First-principles data

Formula	Functional	Remark	Phonon entropy Sph (T = 300 K) [k_B per atom]	ZPVE [meV/atom]
amorphous Sn69Zn25Ga6 oxide	r2SCAN+rVV10	a learned potential made the glass	2.43	66.8
a-BiLaOx (Bi:La = 50:50)	r2SCAN+rVV10	a learned potential made the glass	3.46	47.4
Fe0.48P0.25Co0.22Si0.05 metallic glass	r2SCAN	a learned potential made the glass	3.27	42.3
a-La0.32Nb0.28Zr0.28Bi0.12O1.92	r2SCAN+rVV10	a learned potential made the glass	2.67	62.0
Ti0.59Mo0.27Pd0.14 metallic glass	r2SCAN	a learned potential made the glass	4.02	31.7
a-Al0.64Sr0.22Hf0.07Si0.07O1.46	r2SCAN+rVV10	a learned potential made the glass	2.03	82.4
amorphous C90Si10 at 3.235 g/cm³	r2SCAN+rVV10	a learned potential made the glass	0.583	157
iron-tantalum metallic glass (90 at.% Fe and 10 at.% Ta)	r2SCAN	a learned potential made the glass	3.69	35.3
a-Te0.38Se0.37Sb0.25	r2SCAN+rVV10	a learned potential made the glass	5.79	19.2
amorphous silicon aluminum yttrium oxynitride (Si0.54Al0.24Y0.22O1.64N0.086)	r2SCAN+rVV10	a learned potential made the glass	1.85	92.8
amorphous N38H30B17Si15 at 2.367 g/cm³	r2SCAN+rVV10	a learned potential made the glass	0.922	177
amorphous silicon zirconium oxynitride (Si0.84Zr0.16O0.301N1.133)	r2SCAN+rVV10	a learned potential made the glass	1.41	104
Co0.63Cr0.2Zr0.17 metallic glass	r2SCAN	a learned potential made the glass	3.82	33.3
a-Te0.84As0.08Se0.08	r2SCAN+rVV10	a learned potential made the glass	6.12	17.1
a-Te0.8Si0.12Se0.08	r2SCAN+rVV10	a learned potential made the glass	5.74	22.1
Co0.5Fe0.21Zr0.17Nb0.12 metallic glass	r2SCAN	a learned potential made the glass	3.91	32.5